DFT results

1. Sr3B2S6 (space group C2/c): r²SCAN electric field gradient Vzz at B 2.57 ×10²¹ V/m², B quadrupolar asymmetry parameter ηQ 0.05, absolute value of the nuclear quadrupole coupling constant of boron 2.53 MHz, B NQR frequency ν_NQR (highest line) 1.26 MHz
2. KTlAsSe3 (space group Pmmn): r²SCAN+rVV10 electric field gradient Vzz at As 10.4 ×10²¹ V/m², As quadrupolar asymmetry parameter ηQ 0.55, absolute value of the nuclear quadrupole coupling constant of arsenic 78.2 MHz, As NQR frequency ν_NQR (highest line) 41.1 MHz